Crystal; Symmetry; System; Theory; Electronic DOS in a window of about ±0.4 eV centered on the Fermi energy [states/eV per atom]
YNb2Al4; I4/mmm; W substituting for Nb, 1 in 8; r²SCAN+SOC; 0.471